Computed values

When triclinic Bi2GeO8Te (P-1, triclinic) is calculated with DFT (PBEsol), the magnetic moment per formula unit is 0.00 μB. We ran DFT (r2SCAN) on Zr2Nb2CN3 (P4mm) and found that its magnetic moment per formula unit is 0.00 μB. When Heusler PbPd2Y (Fm-3m, cubic) is calculated with DFT (r2SCAN), the magnetic moment per formula unit is 0.00 μB. We ran r²SCANh on tetragonal PbTiO3 (P4mm) and found that its magnetic moment per formula unit is 0.00 μB. We ran hybrid DFT (HSE06) on cubic In2MnO4 (Fd-3m, cubic) and found that its magnetic moment per formula unit is 0.00 μB. We ran DFT (r2SCAN) on Cd4MnS5 (R3m) (remark: other calculations of this phase find no net moment) and found that its magnetic moment per formula unit is 5.0 μB. We ran DFT (PBEsol) on hexagonal SnTi6Zn (P-6m2, hexagonal) and found that its magnetic moment per formula unit is 0.00 μB. We ran HSE06+D3 on C14 ScFe2 (P63/mmc) and found that its magnetic moment per formula unit is 3.95 μB. When tetragonal Br2Cl4Rb2Ru (I4/mmm, tetragonal) is calculated with DFT (LDA) (remark: other calculations of this phase find no net moment), the magnetic moment per formula unit is 1.99 μB. We ran r²SCAN+rVV10 on UMn2BiN (P21/m) (remark: the magnetic order is undecided) and found that its magnetic moment per formula unit is 0.00 μB. When monoclinic KO5TiU (C2/c, monoclinic) is calculated with r²SCAN+U, the magnetic moment per formula unit is 0.00 μB. We ran DFT (r2SCAN) on NaLa7Ru3Rh4Si5 (Imm2) and found that its magnetic moment per formula unit is 0.00 μB. When rhombohedral F6FeIn (R-3, rhombohedral) is calculated with DFT (r2SCAN) (remark: not the ground state), the magnetic moment per formula unit is 5.00 μB. We ran DFT (r2SCAN) on tetragonal As2Co2La (I4/mmm, tetragonal) and found that its magnetic moment per formula unit is 2.02 μB. When half-Heusler MnNiSb (F-43m, cubic) is calculated with DFT (r2SCAN), the magnetic moment per formula unit is 4.03 μB. We ran DFT (r2SCAN) on orthorhombic NbRuSi (Ima2, orthorhombic) and found that its magnetic moment per formula unit is 0.00 μB. When cubic N32TiZr31 (Pm-3m, cubic) is calculated with DFT (PBEsol), the magnetic moment per formula unit is 0.00 μB. When tetragonal BaMnNbSb2 (I-4m2, tetragonal) is calculated with DFT (PBEsol) (remark: another spin order may be lower), the magnetic moment per formula unit is 2.13 μB. We ran DFT (r2SCAN) on MnRuIr2 (P4/mmm) and found that its magnetic moment per formula unit is 0.00 μB. We ran DFT (r2SCAN) on AgPtO2 (P2/m) and found that its magnetic moment per formula unit is 0.00 μB. We ran DFT (PBE) on orthorhombic Bi2Hf2Zn (Immm, orthorhombic) and found that its magnetic moment per formula unit is 0.00 μB. When cubic Fe5Ge3 (Im-3m, cubic) is calculated with DFT (r2SCAN) (remark: another spin order may be lower), the magnetic moment per formula unit is 11.19 μB. When hexagonal OTl2 (P6_3mc, hexagonal) is calculated with r²SCAN+rVV10, the magnetic moment per formula unit is 0.00 μB. When Ti3GaO6 (R3) is calculated with optB88-vdW (remark: another spin order may be lower), the magnetic moment per formula unit is 2.78 μB. When tetragonal MgNi2Sb2V (I-42d, tetragonal) is calculated with DFT (PBE), the magnetic moment per formula unit is 0.00 μB. We ran DFT (PBE) on NaB2F7 (P21/m) and found that its magnetic moment per formula unit is 0.00 μB. We ran r²SCAN+U on orthorhombic AlMnO4Sc (Pnma, orthorhombic) and found that its magnetic moment per formula unit is 0.00 μB. We ran AM05 on trigonal Fe2Mn3Pt (P3m1, trigonal) (remark: not the ground state) and found that its magnetic moment per formula unit is 15.93 μB. We ran DFT (r2SCAN) on MgTi2Pt3 (Cmmm) and found that its magnetic moment per formula unit is 0.00 μB. When tetragonal HgMn6Te7 (I-4m2, tetragonal) is calculated with DFT (r2SCAN) (remark: another spin order may be lower), the magnetic moment per formula unit is 30.00 μB. We ran DFT (r2SCAN) on monoclinic As2SSc6 (C2/m, monoclinic) (remark: the magnetic order is undecided) and found that its magnetic moment per formula unit is 0.00 μB. We ran optB88-vdW on L10 FeNi (P4/mmm, tetragonal) and found that its magnetic moment per formula unit is 3.21 μB.